| crystal | symmetry | theory | flat-lens zone efficiency at λ = 532 nm [%] |
|---|---|---|---|
| Ti5HfO12 | No. 65 | Meep, on r2SCAN with the gap of HSE06 | 58 |